Simulation summary

According to optPBE-vdW, Sc<sub>2</sub>Co<sub>3</sub>Ga [R-3m, rhombohedral] (pressure: 2.5 GPa) has a lowest zone-centre optic mode frequency (negative when imaginary) of 94.30 cm-1.

At the DFT-r2SCAN level, BaLaGa<sub>3</sub>O<sub>7</sub> [Cmm2, orthorhombic] shows a lattice vibrational free energy at 50 K of 61 meV atom⁻¹, a lattice vibrational free energy at 100 K of 59 meV atom⁻¹, a lattice vibrational free energy at 200 K of 47 meV atom⁻¹, a lattice vibrational free energy at 298 K of 27 meV atom⁻¹, a lattice vibrational free energy at 600 K of -70 meV atom⁻¹ and a lattice vibrational free energy at 1000 K of -256 meV atom⁻¹.

At the r2SCAN+rVV10 level, Bi<sub>2</sub>SnS<sub>4</sub> [C2/m, monoclinic] shows a G of 18.9 GPa, a Young's modulus E of 49.5 GPa, a Poisson's ratio (μ) of 0.31, a ρ<sub>calc</sub> of 5.80 g/cm³, a hydrostatic bulk modulus of 42.1 GPa and an elastic anisotropy index Aᵁ of 0.39.

At the r2SCAN+rVV10 level, C<sub>4</sub>H<sub>12</sub>Cl<sub>2</sub>FeO<sub>4</sub> [P2<sub>1</sub>/c, monoclinic] shows a largest magnetic moment from the spin density integrated over an atomic sphere of 3.42 μB, a mean spin splitting ⟨ΔE<sub>s</sub>⟩ of the filled bands (topmost 1 eV) of 0.001 eV, a mean spin splitting ⟨ΔE<sub>s</sub>⟩ of the empty bands (lowest 1 eV) of 0.00 eV and an energy difference E<sub>non</sub>-AM − E<sub>AM</sub> between the most stable non-altermagnetic and altermagnetic orders of 0.1 meV per magnetic atom.

At the DFT-r2SCAN level, Ba<sub>2</sub>AlSn<sub>2</sub> [C2/m, monoclinic] shows an occupation n_5p per Sn atom of 3.5 and an occupied Sn 5p band center relative to the Fermi level of -1.92 eV.

According to DFT-r2SCAN, Ba<sub>2</sub>SrUO<sub>6</sub> [R-3, rhombohedral] has a ρ<sub>calc</sub> of 6.63 g/cm³.

At the DFT-r2SCAN level, TiPd<sub>6</sub>Ag [P4/mmm, tetragonal] shows a maximum ρλ over the transport axes of 13.2 ×10⁻¹⁶ Ω m².

At the DFT-r2SCAN level, Y3MgAlS7 [P63] shows a shortest Al–S distance of 2.24 Å, a shortest Mg–S distance of 2.52 Å and a shortest Y–S distance of 2.75 Å.

According to r2SCAN+rVV10, Rb<sub>2</sub>TeSe<sub>2</sub> [Cmc2<sub>1</sub>, orthorhombic] has an average on-site force constant of Rb of 30 N/m, an average on-site force constant of Te of 104 N/m and an average on-site force constant of Se of 68 N/m.

At the PET-OMAD-S (machine-learned potential) level, La<sub>3</sub>AuZn<sub>2</sub> [P4/mmm, tetragonal] (remark: doubtful: it relaxed to a cell whose proportions differ from the given one's by over 8%) shows a lowest zone-centre optic mode frequency (negative when imaginary) of 49.05 cm-1.

At the PBEsol+DMFT level, YMnFeGe<sub>2</sub> [I-4m2, tetragonal] shows a highest long-lived on-site d-electron moment in the paramagnetic (PM) phase of 2.392 μB and a max. d-shell μ<sub>inst</sub> of 2.852 μB.

According to DFT-r2SCAN, a (100)-oriented Ag<sub>2</sub>NiCr<sub>2</sub>S<sub>6</sub> surface [C2/m, monoclinic] (outermost layer S, subsurface 2 S) has a local magnetic moment of the topmost Cr atoms of 2.48 μB.

At the rVV10 level, PtPO<sub>2</sub>F<sub>6</sub> [Cmmm, orthorhombic] shows a ΔE<sub>f</sub> of -1.35 eV atom⁻¹.

At the DFT-HSE06 level, a cobalt substitutional on gallium (6-fold site) in a sheet of Ga<sub>2</sub>S<sub>3</sub> (1 of 16 replaced) shows a calculated largest eigenvalue gap in the neighborhood of the Fermi level of 2.783 eV and a calculated highest occupied to lowest unoccupied eigenvalue gap of 2.783 eV.

According to DFT-r2SCAN, Sr<sub>2</sub>Pd<sub>3</sub>Ga<sub>4</sub>Al [P-4m2, tetragonal] has a 4d-projected local density of states at the Fermi level per eV per strontium atom of 0.54, a 4d-projected local density of states at the Fermi level per eV per palladium atom of 0.27, a 4s-projected local density of states at the Fermi level per eV per gallium atom of 0.057, a 4p-projected local density of states at the Fermi level per eV per gallium atom of 0.63 and a 3p-projected local density of states at the Fermi level per eV per aluminum atom of 0.33.

According to r2SCAN+rVV10 shifted to the HSE06 gap, P4O9 [R-3c] has an ordinary refractive index at 589 nm of 1.70 and a refractive index n<sub>c</sub> at 589 nm of 1.66.